## Cd2GeAs4 (Pnma, No. 62), point defect Si_i
r2SCAN, against HSE06's band edges results
position of the defect's donor level below E_CBM: 0.65 eV
ionization energy of the deepest defect level, measured from the nearer band edge: 0.01 eV

## NbTaLi2O6 (R3, No. 146), point defect Vac_Li
r2SCAN, against HSE06's band edges results
position of the defect's donor level below E_CBM: 4.16 eV
acceptor level position above Ev: 0.94 eV
ionization energy of the deepest defect level, measured from the nearer band edge: 0.94 eV

## Cu2HgGeTeS3 (Cm), Nb on Cu's site
r2SCAN, against HSE06's band edges results
position of the defect's donor level below E_CBM: 0.15 eV
ionization energy of the deepest defect level, measured from the nearer band edge: 0.15 eV

## rock-salt magnesium oxide, point defect Ag_Mg
r2SCAN, against HSE06's band edges results
position of the defect's donor level below E_CBM: 4.59 eV
acceptor level position above Ev: 2.92 eV
ionization energy of the deepest defect level, measured from the nearer band edge: 2.92 eV

## AlInO3 (Pnma, No. 62), point defect Si_Al
a hydrogen-like model (on r2SCAN+rVV10's band mass) results
remark: a hydrogen-like estimate
position of the defect's donor level below E_CBM: 0.06 eV
ionization energy of the deepest defect level, measured from the nearer band edge: 0.06 eV

## Ag2CdSiTe2Se2 (C2), interstitial Cu
a hydrogen-like model (on r2SCAN+rVV10's band mass) results
remark: a hydrogen-like estimate
position of the defect's donor level below E_CBM: 0.01 eV
ionization energy of the deepest defect level, measured from the nearer band edge: 0.01 eV

## ordered Mg0.125Zn0.875O (P3m1, No. 156), point defect Cu_Mg
r2SCAN, against HSE06's band edges results
position of the defect's donor level below E_CBM: 1.81 eV
acceptor level position above Ev: 2.64 eV
ionization energy of the deepest defect level, measured from the nearer band edge: 1.00 eV

## HgAg2GeTe2Se2 (C2, No. 5), point defect Zn_i
a hydrogen-like model (on r2SCAN+rVV10's band mass) results
remark: a hydrogen-like estimate
position of the defect's donor level below E_CBM: 0.01 eV
ionization energy of the deepest defect level, measured from the nearer band edge: 0.03 eV

## AgMg2InSe4 (Cm), interstitial Ag
a hydrogen-like model (on r2SCAN+rVV10's band mass) results
remark: a hydrogen-like estimate
position of the defect's donor level below E_CBM: 0.03 eV
ionization energy of the deepest defect level, measured from the nearer band edge: 0.03 eV

## sinoite (disilicon dinitride oxide), point defect C_i
r2SCAN, against HSE06's band edges results
position of the defect's donor level below E_CBM: 5.13 eV
acceptor level position above Ev: 4.09 eV
ionization energy of the deepest defect level, measured from the nearer band edge: 2.52 eV

## wurtzite GaN (P63mc), interstitial H
r2SCAN, against HSE06's band edges results
position of the defect's donor level below E_CBM: 0.51 eV
ionization energy of the deepest defect level, measured from the nearer band edge: 0.51 eV
acceptor level position above Ev: 2.68 eV
formation energy of H_i⁺ at the VBM: 0.31 eV

## PbSnTe2 (P4/mmm), interstitial Au
a hydrogen-like model (on r2SCAN+rVV10's band mass) results
remark: a hydrogen-like estimate
position of the defect's donor level below E_CBM: 0.00 eV
ionization energy of the deepest defect level, measured from the nearer band edge: 0.00 eV

## erbium orthovanadate (ErVO4) (I4_1/a, No. 88), point defect H_i
r2SCAN, against HSE06's band edges results
remark: 4f levels left out
position of the defect's donor level below E_CBM: 1.26 eV
ionization energy of the deepest defect level, measured from the nearer band edge: 1.26 eV
H⁺ interstitial formation energy at the top of the valence band (chemical potential from H2 gas): -1.73 eV

## zinc-blende aluminum phosphide (F-43m, No. 216), point defect P_i
r2SCAN, against HSE06's band edges results
position of the defect's donor level below E_CBM: 0.98 eV
acceptor level position above Ev: 1.45 eV
ionization energy of the deepest defect level, measured from the nearer band edge: 0.98 eV